Calculated properties

* KMn4O8 in I4/m, tetragonal: DFT-PBEsol volume of the unit cell (Z = 2) 264.2 Å³
* rock-salt zinc oxide: DFT-PBEsol volume of the unit cell 78.09 Å³, number of atoms in the cell 8, volume per atom 9.761 Å³
* Heusler Cu2MnIn: BEEF-vdW volume of the unit cell 247.7 Å³, number of formula units Z 4
* PdNi2Sn4 in R-3m: DFT-HSE06 unit cell volume (hexagonal axes, Z = 3) 397.7 Å³